DFT results

compound, symmetry, system, method, remark, result, measured
monoclinic Cl5 I1 Tl1, "C2/c, #15", -, r2SCAN+rVV10, -, V/N 30 Å3/atom, -
ZnRh3O6, Cmmm, -, DFT-r2SCAN, -, magnetic moment 0.0 Bohr magnetons per atom, -
Y12Ag5In, Immm, -, DFT-r2SCAN, -, average formation energy E_f for a vacancy set 1.35 eV, -
triclinic Ga1 Ge4 In1 N8 Na2, "P1, #1", -, r2SCAN+rVV10, -, G 77 GPa; Young's modulus E 199 GPa, -
trigonal Cr2 Nb1 P2, "P-3, #147", -, DFT-r2SCAN, -, mass per unit volume 5.17 g/cm^3; formation energy with respect to competing phases 442 meV per atom; cohesive energy Ec 4.28 eV atom⁻¹; density of states at the Fermi energy 0.17 per eV per atom, -
ScGe2, Cmcm, at 600 K, DFT-r2SCAN, "metallic, and in good metals electrons carry most of the heat; by r2SCAN, their part is 38 W/(m K) at 300 K; the lattice part leaves out scattering by electrons, so may be too high", lattice component of thermal conductivity (κl) 3.3 W m-1 K-1; κ_lat without phonon-isotope scattering 3.4 W m-1 K-1; κph with boundary scattering for 100 nm grains 2.5 W m-1 K-1; lattice thermal diffusivity 1.5 mm²/s; volumetric heat capacity at constant volume 2.22 MJ/(m³ K); anharmonic phonon linewidth as a percentage of phonon frequency (weighted by heat capacity) 4.0, -
Ti5B2Te, I4/mcm, -, DFT-r2SCAN, -, average Bader volume of Ti 11.4 Å^3; average Bader volume of B 14.3 Å^3; average Bader volume of Te 29.5 Å^3, -
NdPS4, I41/acd, -, DFT-r2SCAN, -, formation energy per atom -1.3 eV atom⁻¹, -
C2/m BaBiO3(111) on Fm-3m NiO(100), -, -, r2SCAN+rVV10, -, work of separation 1.15 J/m²; shortest film–substrate distance 1.92 Å; potential step due to the interface dipole -0.10 eV, -
K2AgCl3F, Immm, -, r2SCAN+rVV10, -, "plasma energy ħω_p 1.92 eV; root-mean-square Fermi velocity 3.33 ×10⁵ m/s; λ × ρ0 51.5 ×10⁻¹⁶ Ω m²; ωp,min 0.38 eV; maximum plasma energy ħω_p 2.68 eV; product of bulk resistivity and mean free path (ρ0λ) along the optimal axis 31.0 ×10⁻¹⁶ Ω m²", -
orthorhombic Ag6 Ba1 Y5, "Cmmm, #65", -, DFT-r2SCAN, -, density of states at the Fermi level 0.64 per eV per atom, -
monoclinic C8H2ClIN2S2Se2, "Pc, #7", -, r2SCAN+SOC, -, spin-splitting energy ΔE (VB) 0.00 meV; SOC-induced conduction-band spin splitting 1 meV, -
C (0001) (P6_3/mmc)/W2B (211) (I4/mcm), -, -, r2SCAN+rVV10, -, work of separation 0.475 J/m²; shortest film–substrate distance 2.34 Å; contact potential across the interface -0.613 eV, -
Fe (110) coating on HfO2 (−111) (baddeleyite type), -, -, r2SCAN+rVV10 with HSE06 band edges, -, ΦBn 1.90 eV, -
CaZnSn, P63/mmc, on the lattice of BaZnSn, r2SCAN+SOC, -, DOS within ~0.2 eV of EF 0.290 states/eV per atom, -
Si0.42La0.35Al0.23O1.374N0.224 glass, -, -, a learned potential, -, ρ_mass 4.156 g/cm^3; total atomic number density 70.898 atoms/nm³; mean cation co-ordination number 5.146, -
Ge33.33O66.67 glass, -, fluorine on the oxygen site, DFT-HSE06, this method missed its lab check; a learned potential made the glass, "standard deviation over sites of the vertical charge transition level above the VBM, charge 0 to +1 0.52 eV", -
HfGeSe, P4/nmm, electrons, r2SCAN+SOC, "The undoped crystal's own electrons and holes change the coefficient by 10 μV/K or more up to 10²⁰ per cm³ at 300 K, up to 10²¹ at 600 K and up to 10²¹ at 900 K, and the second set's often at heavier doping and lower temperature too. Those values, of which some even have their sign reversed, hang on the overlap, and on giving electrons and holes the same relaxation time. r2SCAN can close a real gap. HSE06 gives these bands no gap", absolute Seebeck coefficient S(T = 300 K) at doping level N = 1e+21 cm⁻³ -52 μV K⁻¹, -
orthorhombic In1 Mg1 S4 Y1, "Imma, #74", -, HSE06+SOC, -, intrinsic thermopower at 900 K with a scattering rate proportional to the density of states -943 μV K⁻¹, -
orthorhombic Cl2 Hg5 O4(0 1 0) surface, "Ibam, #72", "half a layer of Hg termination above Cl, from the bulk band edges", DFT-r2SCAN, -, surface ionization potential 6.6 eV, -
trigonal Mo1 Pt3 Se2 Te6, "P3m1, #156", -, r2SCAN+SOC, -, DOS within ~0.4 eV of EF 0.459 states/eV per atom, -
rhombohedral F6 Li1 Ta1(11-26) surface, "R-3, #148", "half a layer of F termination above F, half a layer of F and LiTa", DFT-r2SCAN, -, offset of occupied surface levels above the VB edge 0.48 eV; scalar surface stress ½ Tr f (positive if tensile) 0.1 N/m, -
tetragonal In2 Sn1 Y1, "I-4m2, #119", -, DFT-r2SCAN, -, volume-normalised absorption cross-section of a small spherical particle in water over 400–700 nm 9.1 μm²/μm³; volume-normalised absorption cross-section of a small spherical particle in water over 700–1350 nm 3.6 μm²/μm³, -
monoclinic Ba8 Ca1 Sr2, "C2/m, #12", -, DFT-r2SCAN, -, elastic stiffness C46 -2.5 GPa, -
hexagonal Ca2 I1 Zn2, "P6_3/mmc, #194", -, r2SCAN+rVV10, -, mean net atomic charge of Ca from Bader analysis 1.40 e; mean net atomic charge of Zn from Bader analysis -0.94 e; mean net atomic charge of I from Bader analysis -0.93 e, -
AlB2-type ZrB2, -, -, PBE0, -, formation energy per atom -1.1 eV atom⁻¹, "formation enthalpy -322.6 kJ/mol, or -1.115 eV/atom (single crystal, 298.15 K, recommended value)"
rhombohedral Bi1 Br6 Cs1 Li2, "R-3, #148", -, DFT-r2SCAN, -, εs 9, -
tetragonal Ge1 Sb4 Th5, "I4/m, #87", -, r2SCAN+rVV10, -, imaginary part of the dielectric constant due to interband transitions at 0.5 eV 13; imaginary part of the dielectric constant due to interband transitions at 0.75 eV 5.1; imaginary part of the dielectric constant due to interband transitions at 1 eV 2.8; imaginary part of the dielectric constant due to interband transitions at 1.25 eV 2.8; imaginary part of the dielectric constant due to interband transitions at 1.5 eV 5.1; imaginary part of the dielectric constant due to interband transitions at 2 eV 6.5, -
cubic Co1 Rh1 Sc2, "Fm-3m, #225", -, DFT-r2SCAN, -, plasma energy ħω_p 3.98 eV; root-mean-square Fermi velocity 6.05 ×10⁵ m/s; λ × ρ0 19.4 ×10⁻¹⁶ Ω m², -
tetragonal Cu1 Gd1 Ni1 Si2, "I-4m2, #119", -, DFT-r2SCAN, -, density of states at the Fermi level 0.34 per eV per atom, -
tetragonal Ba3 Y1, "P4/mmm, #123", -, DFT-r2SCAN, -, out-of-plane (c-axis) ρλ product 26.10 10⁻¹⁶ Ω m², -
rhombohedral Ba3 Pd2, "R-3c, #167", -, DFT-r2SCAN, -, magnitude of the Pd quadrupole coupling constant 32.0 MHz; highest zero-field quadrupole resonance frequency of the Pd nuclei 9.59 MHz, -